Within perturbation theory (r2SCAN), the hafnium selenide HfSe$_{2}$ (P$\bar{3}$m1) is found to have an electronic relative permittivity ε$_{el}$ provided to AMSET of 9.5.